Calculated properties

* In₅AlN₆ (P31m, #157): DFT-PBEsol cell volume (Z = 1) 174.2 Å³